DFT (PBEsol) run on MnNi2Sb in No. 225, with the lattice vectors of Ni2MnGa finished: N(E) within ~0.2 eV of EF = 0.457 states/eV per atom, ⟨vF⟩ = 5.307 10⁵ m/s, spin polarization near the Fermi level = -4.51 %, largest atomic spin magnetic moment = 3.127 μB
r²SCAN+SOC run on NbVW2 in Fm-3m finished: N(E) within ~0.2 eV of EF = 0.755 states/eV per atom, ⟨vF⟩ = 5.847 10⁵ m/s
TPSS run on AgZr3Hf3Sb2 in No. 189 finished: N(E) within ~0.2 eV of EF = 0.675 states/eV per atom
HSE06 hybrid DFT run on Ga2ZnAg4Ca in No. 166, (10-10) facet, film thickness 3.9 Å finished: N(E) within ~0.2 eV of EF = 0.294 states/eV per atom
WC run on PdTeSe in No. 156 finished: N(E) within ~0.2 eV of EF = 0.439 states/eV per atom, ⟨vF⟩ = 6.031 10⁵ m/s
r2SCAN meta-GGA run on SnInPd in No. 131 finished: N(E) within ~0.2 eV of EF = 0.333 states/eV per atom, free-carrier plasma energy averaged over all directions = 6.326 eV, basal-plane Drude plasma energy ħω_p = 6.390 eV, ħω_p,c = 6.197 eV, ρ0λ averaged over transport directions = 13.24 10⁻¹⁶ Ω m², basal-plane resistivity scaling figure of merit (ρ0λ) = 12.94 10⁻¹⁶ Ω m²
HSE06 hybrid DFT run on NiAgCuAl in Pmmm finished: N(E) within ~0.2 eV of EF = 0.292 states/eV per atom, ⟨vF⟩ = 8.871 10⁵ m/s
HSE06 hybrid DFT run on ZnCu4La5 in No. 123, (110) facet, film thickness 5.1 Å finished: N(E) within ~0.2 eV of EF = 0.882 states/eV per atom